Calculated properties

When TiBi2ZnO6 (space group R3, #146) is calculated with MACE-MPA-0 (machine-learned potential), the unit-cell volume (hexagonal axes, 30 atoms) is 402.3 Å³ and the volume per atom is 13.41 Å³.
When Bi2Mg2Ca (space group P-3m1, #164) is calculated with hybrid DFT (HSE06), the unit-cell volume (5 atoms) is 150.6 Å³ and the volume per atom is 30.12 Å³.
We ran DFT (r2SCAN) on Ga6AgMg (space group Cmmm, #65) and found that its unit-cell volume is 290.9 Å³, its number of formula units Z is 2 and its volume per atom is 18.18 Å³.
We ran DFT (r2SCAN) on Ga3AuSc3Ge2 (space group P-62m, #189) and found that its unit-cell volume is 162.2 Å³ and its number of atoms in the cell is 9.
We ran vdW-DF3-opt2 on Cu4RhCa (space group F-43m, #216) and found that its unit-cell volume (24 atoms) is 336.3 Å³ and its volume per atom is 14.01 Å³.
We ran DFT (r2SCAN) on CdCu2SiTe4 (space group Ama2, #40) and found that its unit-cell volume (Z = 4) is 899.8 Å³.
We ran DFT-PBEsol on VTi5 (space group P-62m, #189) and found that its unit-cell volume (Z = 1) is 96.65 Å³ and its volume per atom is 16.11 Å³.
When AlIn4N3As2 (space group Cm, #8) is calculated with hybrid DFT (HSE06), the unit-cell volume is 367.7 Å³, the number of formula units Z is 2 and the volume per atom is 18.38 Å³.
We ran DFT (r2SCAN) on Ga2Cu3Ba (space group C2/m, #12) and found that its unit-cell volume is 480.7 Å³ and its number of atoms in the cell is 24.
We ran DFT (LDA) on Sn5SbAs6 (space group Cm, #8) and found that its unit-cell volume (Z = 2) is 577.0 Å³.
When Nb3Mo3C4 (space group P4mm) is calculated with DFT (r2SCAN), the unit-cell volume is 123.0 Å³, the number of atoms in the cell is 10 and the volume per atom is 12.30 Å³.
We ran hybrid DFT (HSE06) on potassium calcium iodide (space group Cmcm, #63) and found that its unit-cell volume is 828.4 Å³, its number of atoms in the cell is 20 and its volume per atom is 41.42 Å³.